Computed values

According to r²SCAN, CoGe2Lu2 (No. 12) has a cell volume (Z = 4) of 366.8 Å³.
At the r²SCAN+rVV10 level, MgF2 (Pnma) shows a unit cell volume (Z = 12) of 401.4 Å³ and a volume per atom of 11.15 Å³.
At the DFT-LDA level, BGaIn2Sb4 (No. 6) shows a volume of the unit cell (Z = 1) of 223.6 Å³ and a volume per atom of 27.95 Å³.
According to r²SCAN, AlSc2Ti (No. 139) has a conventional cell volume (8 atoms) of 161.0 Å³ and a volume per atom of 20.13 Å³.
According to GGA-PBE, Pb2Si (No. 44) has a volume of the unit cell of 418.8 Å³, a number of formula units Z of 4 and a volume per atom of 34.90 Å³.
At the rev-vdW-DF2 level, Al2CuLiSe4 (No. 82) shows a volume of the conventional unit cell (Z = 2) of 362.3 Å³ and a volume per atom of 22.64 Å³.
According to AM05, YAlSbAsO8 (I-4m2) has a cell volume V of 297.5 Å³ and a number of formula units Z of 2.
At the r²SCAN level, LuPb3 (No. 221) shows a volume of the conventional unit cell of 112.4 Å³ and a number of formula units Z of 1.
At the PET-OMat-S (machine-learned potential) level, CuS2Sb (No. 166) shows a unit cell volume (hexagonal axes) of 228.2 Å³ and a number of formula units Z of 3.
At the r²SCAN level, Ge2La5Zn (No. 140) shows a volume of the unit cell (32 atoms) of 939.5 Å³ and a volume per atom of 29.36 Å³.
According to GGA-PBEsol, NbTaZr (No. 156) has a unit-cell volume of 56.63 Å³ and a number of atoms in the cell of 3.
At the r²SCAN level, AlB2N3 (P3m1) shows a unit-cell volume of 44.36 Å³ and a number of formula units Z of 1.
At the r²SCAN+rVV10 level, BaTc3As3 (P63/m) shows a volume of the unit cell (14 atoms) of 300.2 Å³.
According to HISS, AgHgNb3 (No. 42) has a unit cell volume (Z = 4) of 363.6 Å³.
At the r²SCAN+rVV10 level, monoclinic HO2Y shows a unit-cell volume of 87.44 Å³ and a number of formula units Z of 2.
According to DFT-LDA, CSn (No. 194) has a cell volume of 78.36 Å³ and a number of formula units Z of 2.
At the r²SCAN level, HeSiO2 (R-3c) shows a unit-cell volume (hexagonal axes) of 593.8 Å³, a number of formula units Z of 12 and a volume per atom of 12.37 Å³.
At the GGA-PBEsol level, Hf3Si4V (No. 47) shows a cell volume V (8 atoms) of 127.6 Å³ and a volume per atom of 15.96 Å³.
According to PET-OMat-S (machine-learned potential), Sc2Se3Te (No. 8) has a cell volume V of 277.6 Å³, a number of formula units Z of 2 and a volume per atom of 23.14 Å³.
At the r²SCAN+U level, AlLi2MoO4 (No. 166) shows a unit cell volume (hexagonal axes) of 204.2 Å³ and a number of formula units Z of 3.
At the r²SCAN level, CsKZn2As2 (P-3m1) shows a unit cell volume (6 atoms) of 170.2 Å³.
According to GGA-PBEsol, AlN has a unit cell volume of 41.92 Å³ and a number of formula units Z of 2.
At the r²SCAN level, Ba2Mg6Y5 (No. 123) shows a volume of the unit cell (13 atoms) of 413.4 Å³ and a volume per atom of 31.80 Å³.
According to MACE-MPA-0 (machine-learned potential), BaCuInMg2 (No. 107) has a unit cell volume of 273.5 Å³ and a number of atoms in the cell of 10.